Calculated properties

## stillwellite (CeSiBO5) (P31)
r²SCAN+U results
total spin moment: 1.00 μB per formula unit